Calculated properties

Compound, Space group, Theory, Calculated electronic band gap [eV]
SnPt2S2Te2Se2, No. 8, HISS+SOC, 0.49
Al4Si2SeS, No. 1, PBE0, 1.45
PbCu6O2(SeO3)2Cl5, No. 12, r2SCAN+rVV10, 0.41
Sr2ScIn3O8, R-3m, HSE06, 3.55